DFT results

Pd7InS2 [I4/mmm]
functional: r2SCAN
quadrupole coupling size (S): 1.26 MHz
highest NQR line (S): 0.632 MHz

BaIr2GaB [I4mm]
functional: r2SCAN
elastic constant (C11): 209 GPa
elastic constant (C12): 58.4 GPa
elastic constant (C13): 44.8 GPa
elastic constant (C33): 89.7 GPa
elastic constant (C44): 33.3 GPa
elastic constant (C66): 87.2 GPa

Sr3Si5 [#189]
functional: r2SCAN
mean interband ε2 from 800 to 2500 nm: 11

Cs2Mg(SeO4)2·6H2O Tutton's salt
functional: r2SCAN
electrons per atom (filled shells, Cs 5p): 6.0
band centre from the valence band top (filled shells, Cs 5p): -5.49 eV
electrons per atom (filled shells, H 1s): 0.4
band centre from the valence band top (filled shells, H 1s): -6.41 eV
electrons per atom (filled shells, Se 4p): 1.4
band centre from the valence band top (filled shells, Se 4p): -4.68 eV

Ba3AlN3 [#2]
functional: HSE06
formation energy: -0.7 eV per atom

Tl4ThSe4 [#12]
functional: r2SCAN+rVV10 shifted to the HSE06 gap
calculated onset above band gap: 0.30 eV
onset of direct absorption at 10 per μm: 2.74 eV
direct absorption at 589 nm: 1.3 per μm
efficiency of an ideal solar cell 0.5 μm thick by direct absorption: 17.1 %

LiTaNb2N4 [Pnn2]
functional: r2SCAN
magnetic moment: 0.0 μB per atom

sinoite (Si2N2O), defect pair of a B-for-Si substitution and a P-for-Si substitution (B_{Si}–P_{Si})
functional: HSE06
binding energy (positive if they attract) (Fermi level at the valence band's top): -0.04 eV
binding energy (positive if they attract) (Fermi level at mid-gap): 1.07 eV
binding energy (positive if they attract) (between neutral defects): 5.38 eV